Within DFT-r2SCAN, KCd2As2 (P-3m1) is found to have an E$_{form}$ of -0.3 eV atom⁻¹.
LiBO2 (Pna21) was studied in DFT-r2SCAN, where its E$_{form}$ equals -2.6 eV atom⁻¹. In the lab, LiBO2 (P21/c) shows a formation enthalpy of -1032.2 kJ/mol (298.15 K).
Within r2SCAN+rVV10, Ba2GaSbS5 (Pnma) is found to have an E$_{form}$ of -1.5 eV atom⁻¹.
Nb$_{2}$Se$_{3}$Cl$_{4}$ (No. 1) was studied in r2SCAN+rVV10, where its E$_{form}$ equals -1.2 eV atom⁻¹.
Within DFT-PBEsol, LuCuSn (No. 186) is found to have an E$_{form}$ of -0.6 eV atom⁻¹.
Within DFT-r2SCAN, Sr$_{2}$Sb$_{2}$O$_{2}$S$_{3}$ (No. 5) is found to have an E$_{form}$ of -1.7 eV atom⁻¹.
Lu3Ta2N5 (R-3m) was studied in DFT-r2SCAN, where its E$_{form}$ equals -1.8 eV atom⁻¹.
2H-tungsten diselenide was studied in r2SCAN+rVV10, where its E$_{form}$ equals -0.6 eV atom⁻¹. As measured, it has a formation enthalpy of -185.5 kJ/mol (powder, 298.15 K, fluorine combustion calorimetry).